At the r2SCAN level, double perovskite LiLa$_2$SbO$_6$ (300 K) shows a κ$_L$ of 2.6 W/(m·K), an isotopically pure κ$_{ph}$ of 2.6 W/(m·K), a lattice thermal conductivity at a grain size of 100 nm of 2.0 W/(m·K), a phonon thermal diffusivity of 1.0 mm²/s, an isochoric heat capacity Cv of 2.57 MJ/(m³ K) and an anharmonic linewidth/frequency (heat-capacity-weighted, %) of 3.7.

According to r²SCAN+U, ZnCr$_2$PaO$_8$ (zinc chromium protactinium oxide) [F222] has a ΔE$_{hull}$ of 181 meV per atom, a density of 5.87 g/cm3 and a SOC-corrected formation energy of -2.339 eV per atom.

According to r2SCAN, Ca$_4$Bi$_6$O$_{13}$ (calcium bismuth oxide) [Amm2] has a largest component of the Pockels tensor of 5.86 pm/V, a maximum electro-optic figure of merit n³r of 68.1 pm/V and a maximum electro-optic figure of merit n³r/ε (ε along the field) of 1.65 pm/V.

According to r²SCAN + spin-orbit coupling, positive charge carriers (holes) in TeSe$_2$ [R$\bar{3}$m] (remark: The undoped crystal's own electrons and holes change the coefficient by 10 μV/K or more up to 10¹⁹ per cm³ at 300 K, up to 10²⁰ at 600 K and up to 10²⁰ at 900 K, and the second set's often at heavier doping and lower temperature too. Those values, of which some even have their sign reversed, hang on the gap, and on giving electrons and holes the same relaxation time. r2SCAN usually makes a gap too narrow. HSE06 gives these bands a gap of 0.25 eV) has a S at carrier concentration 1e+18 cm⁻³ and T = 300 K of 122 μV/K, a S at carrier concentration 1e+19 cm⁻³ and T = 300 K of 423 μV/K, a S at carrier concentration 1e+20 cm⁻³ and T = 300 K of 262 μV/K and a S at carrier concentration 1e+21 cm⁻³ and T = 300 K of 117 μV/K.

At the r²SCAN with HSE06 band edges level, Mg on Y's site in Y2Mo3O12 [Pba2] (site 4c at 0.19 0.5 0.47) shows a number of unpaired spins in charge state +1 of 0.00, a number of unpaired spins in charge state 0 of 1 and a number of unpaired spins in charge state -1 of 0.00.

At the r²SCAN+rVV10 level, TlMn$_2$Se$_4$ (thallium manganese selenide) [P2/m] shows a g(E$_F$) of 0.39 per eV per atom.

At the r²SCAN+rVV10 level, C6H10CdN4O8S2 [P21/c] shows a Cd-site V$_{zz}$ of -10.2 ×10²¹ V/m², a Cd quadrupolar asymmetry parameter η$_Q$ of 0.44, a S-site V$_{zz}$ of -1.04 ×10²¹ V/m², a S quadrupolar asymmetry parameter η$_Q$ of 0.87, a S quadrupolar coupling magnitude of 1.75 MHz and a frequency of the uppermost S NQR line of 0.980 MHz.

According to r2SCAN, intermetallic La$_2$IrZn$_5$ [Cmcm] has an optical absorption per unit volume of a small spherical particle in water between 400 and 700 nm of 18 μm²/μm³ and an optical absorption per unit volume of a small spherical particle in water between 700 and 1350 nm of 4.0 μm²/μm³.

According to r2SCAN, CuZn(SO4)2 [C2/m] (remark: has imaginary modes; without LO-TO splitting) has a highest phonon wavenumber at q = 0 (without LO–TO splitting) of 1211 cm^-1.

According to r2SCAN, V3FeIr6 [P21/m] has a Fe spin moment magnitude (with SOC) of 2.95 Bohr magnetons and a total spin moment (SOC included) of 0.98 μB per formula unit.

At the AMSET without the carriers' screening of phonons (r²SCAN's bands fitted to HSE06's, with spin-orbit coupling) level, LaScTe$_3$ (lanthanum scandium telluride) [Pnma] (temperature: 600, bands: hse06, carriers: electrons, doping: 19) shows an n-type Seebeck coefficient S (10¹⁹ cm⁻³, 600 K, AMSET) of -565 μV/K, a (S²σ)_max (n-type, T = 600 K, AMSET) of 11.0 μW/(cm K²), an n-type PF_max at 600 K (AMSET, best axis) of 15.1 μW/(cm K²), a ratio of the maximum n-type power factor along the best axis to the worst-axis power factor at the same carrier concentration (AMSET, 600 K) of 3.0 and a maximum figure of merit zT under electron doping at 600 K using an assumed lattice thermal conductivity of 0.53.

At the r2SCAN level, intermetallic DyAl [Pbcm] shows a reflectance at 450 nm of 49 %, a reflectance at 550 nm of 54 %, a reflectance at 633 nm of 56 % and a reflectance at 650 nm of 57 %.

According to r2SCAN, NbReSi (niobium rhenium silicide) [Ima2] has a ratio of the second-largest to the largest principal plasma energy of 0.90, a flat-surface absorptance averaged over the solar spectrum of 45 %, a visible light transmission (VLT) at 10 nm film thickness of 13 %, a plasmonic quality factor −ε$_1$/ε$_2$ at 633 nm of 0.00, a reflectance R at λ = 633 nm of 55 % and a reflectance contrast between polarisations at 633 nm of 5 points.

At the r2SCAN level, Ta4W [I4/m] shows an interband contribution to ε$_2$ at 0.5 eV of 67, an interband contribution to ε$_2$ at 0.75 eV of 59, an interband contribution to ε$_2$ at 1 eV of 28, an interband contribution to ε$_2$ at 1.25 eV of 15, an interband contribution to ε$_2$ at 1.5 eV of 12 and an interband contribution to ε$_2$ at 2 eV of 13.

According to r2SCAN, YScO$_2$Te [P2$_1$/m] has a shear modulus G of 38.4 GPa, a Young's modulus (Y) of 101 GPa, a Poisson ratio of 0.31, a density of 5.21 g/cm3, a bulk modulus (K) of 88.9 GPa and a Ranganathan–Ostoja-Starzewski anisotropy index of 3.0.

At the PET-OMat-S (machine-learned potential) level, CaAgIn2 [Cmcm] shows a Θ$_D$ (elastic) of 198.0 K.